Within SCAN, rhombohedral LaFeO₃ (R-3c) (remark: other calculations of this phase find no net moment) is found to have a net magnetic moment of 4.89 μB/formula unit. FePd₃ (R-3m) was studied in r²SCAN, where its total spin moment equals 4.37 μB/formula unit. Within r2SCAN+rVV10, K3Ce2PuSe6 (C2/m) is found to have a total magnetic moment of 7.00 μB per formula unit. Within r²SCAN, CaY₄Mg₅ (P4/mmm) is found to have a total magnetic moment of 0.27 μB/formula unit. MgTbPb (F-43m) was studied in GGA-PBEsol (remark: another spin order may be lower), where its net magnetic moment equals 5.79 μB per formula unit. Within r2SCAN+rVV10, Ti3RhCo8 (P2/m) (remark: doubtful; another spin order may be lower) is found to have a net moment m per formula unit of 8.47 Bohr magnetons. MnN₂Se₂ (P-3m1) was studied in HSE (remark: another spin order may be lower), where its magnetic moment equals 3.04 μB per formula unit. Within r²SCAN, Nb₂CoGe (P2₁/m) is found to have a net moment of 0.00 μB/formula unit. Within DFT-LDA, Heusler Co₂MnGa is found to have a total spin moment of 4.07 μB per formula unit. PbMoF₆ (P312) was studied in sX-LDA (remark: another spin order may be lower), where its net moment per formula unit equals 2.0 μB. Within r²SCAN, L10 PdZn is found to have a net magnetic moment of 0.00 μB/formula unit. AlS (R3m) was studied in HSE06+D3, where its net magnetic moment equals 0.00 μB per formula unit. RbPbBr₃ (Cmcm) was studied in r2SCAN+rVV10, where its magnetic moment equals 0.00 μB per formula unit. Within r²SCAN, Zr₃TaN₄ (Pm-3m) is found to have a total spin moment of 0.00 μB per formula unit. KAgCa2Br6 (Cmc21) was studied in r2SCAN+rVV10, where its total spin moment equals 0.00 μB/formula unit. Within r²SCAN, PdAs (P63/mmc) is found to have a magnetic moment of 0.00 μB per formula unit. Ag₁₆Cd₇PdGe₈S₃₂ (P1) was studied in HSEsol, where its net moment m per formula unit equals 0.00 Bohr magnetons. Within r2SCAN+rVV10, 2H-SrNiO₃ is found to have a net magnetic moment of 0.00 μB/formula unit. Within LDA+U, Gd2Si2O7 (C2/m) (remark: other calculations of this phase find no net moment) is found to have a net magnetic moment of 14.00 μB/formula unit. GaSn₃Bi (P2₁/m) was studied in r2SCAN+rVV10, where its magnetic moment equals 0.00 μB per formula unit. Ca₂Pb₃O₈ (C2/m) was studied in r²SCAN, where its total spin moment equals 0.00 μB per formula unit. Within r²SCAN, rock-salt VN (remark: in its own antiferromagnetic order) is found to have a total magnetic moment of 0.00 μB/formula unit. MgHg3Se4 (P-43m) was studied in r²SCAN, where its magnetic moment per formula unit equals 0.00 μB. Within HSE, InCrO₂ (R-3m) (remark: other calculations of this phase find no net moment) is found to have a net magnetic moment of 3.00 μB per formula unit. Within r²SCAN, EuYRh₆B₄ (Pmmm) (remark: the magnetic order is undecided) is found to have a net magnetic moment of 0.00 μB/formula unit. Within r²SCAN, SrNb2O3(PO4)2 (R32) is found to have a net magnetic moment of 0.00 μB per formula unit. Within r²SCAN, YSb₅O₁₄ (Pnma) is found to have a magnetic moment of 0.00 μB per formula unit. ScWOs (Imma) was studied in r²SCAN, where its total spin moment equals 0.00 μB per formula unit. Within HSEsol, HgMn₃STe₃ (Amm2) (remark: not the ground state) is found to have a total spin moment of 14.99 μB per formula unit. BaPt₂Al₂ (I4/mmm) was studied in r²SCAN, where its magnetic moment equals 0.00 μB/formula unit. MnFe₂Si₃ (Cmmm) was studied in HSE, where its net magnetic moment equals 6.41 μB/formula unit. Co₂SbTe (P-6m2) was studied in r²SCAN, where its net magnetic moment equals 2.7 μB per formula unit.